Calculated properties

barium iridium antimonide BaIr2Sb2 (I4/mmm, tetragonal)
functional: rVV10
unit cell volume: 259.2 Å³
number of formula units Z: 2

Rb2Ge3O7 (R-3, rhombohedral)
functional: DFT-HSE06
unit cell volume (hexagonal axes, Z = 3): 497.5 Å³
volume per atom: 13.82 Å³

gallium ruthenium oxide GaRuO3 (P-1, triclinic)
functional: DFT-r2SCAN
unit cell volume: 102.2 Å³
number of formula units Z: 2
volume per atom: 10.22 Å³

indium gallium nitride In5GaN6 (P2/m, monoclinic)
functional: MACE-MPA-0 (machine-learned potential)
unit cell volume (12 atoms): 149.1 Å³